First-principles data

Compound, Space group, Case, Functional, Remark, Result
monoclinic CoPtNi₂Si₄, Pm, -2% uniaxial deformation along [100], MS2, -, density of states within about 0.2 eV of the Fermi energy 0.261 states/eV per atom
rhombohedral Ba₂CaV₂O₈, R3̄m, -, PBEsol, -, Hill shear modulus 30.33 GPa; Young's modulus (Voigt–Reuss–Hill average) 81.22 GPa; single-crystal elastic constant C11 115.9 GPa; single-crystal elastic constant C12 52.15 GPa; single-crystal elastic constant C13 65.12 GPa
Ti8Pt3Ag, P4/mmm, -, r2SCAN, -, "optical dielectric constant (real part, 633 nm) -4.8; imaginary part of the dielectric function at 633 nm 32"
cubic TiFeIrIn, F4̄3m, -, r2SCAN, -, bandgap calculated with spin–orbit coupling (SOC) 0.00 eV
wurtz-stannite Cu₂FeSiS₄, -, -, r2SCAN and HSE06, signs depend on the cell's orientation, piezoelectric modulus e15 0.01 C/m²; piezoelectric modulus e24 -0.07 C/m²; piezoelectric modulus e31 -0.16 C/m²; piezoelectric modulus e32 -0.10 C/m²; piezoelectric modulus e33 0.23 C/m²
tetragonal TaMoIr₂, P4/mmm, -, r2SCAN, -, volume-specific absorption cross-section σ_abs/V of a small sphere in H₂O (400–700 nm) 9.1 μm²/μm³; volume-specific absorption cross-section σ_abs/V of a small sphere in H₂O (700–1350 nm) 5.7 μm²/μm³
rhombohedral AlGeTe, R3̄m, -, "HSE06, with r2SCAN's spin-orbit correction", -, calculated energy gap of the cell's light-absorbing material 1.21 eV
orthorhombic La₂GaSe, Cmcm, -, r2SCAN+rVV10, "metallic, and in good metals electrons carry most of the heat", B/G 1.92; v_l 4.16 km/s; transverse sound velocity 2.31 km/s; v_m 2.57 km/s; Θ_D 251 K; minimum phonon thermal conductivity 0.53 W/m-K
triclinic Fe₃Al₂Si₃, P1̄, N interstitial defect, a hydrogen-like model (on r2SCAN's band mass), a hydrogen-like estimate, acceptor ionisation energy (E_A − E_V) 0.00 eV; distance of the deepest charge transition level from the closer band edge 0.00 eV
monoclinic Sc₂Zn₂Ge₃, C2/m, -, r2SCAN, -, product of resistivity and electron mean free path along the least favourable axis 44.0 ×10⁻¹⁶ Ω m²
orthorhombic La₂OS₂, Cmc2₁, -, HSE06, -, calculated band gap 3.08 eV
Na2BaSrBr6, R3, -, HSE06, -, calculated smallest direct gap 5.64 eV; bandgap calculated with spin–orbit coupling (SOC) 5.49 eV; calculated min. direct gap (incl. SOC) 5.49 eV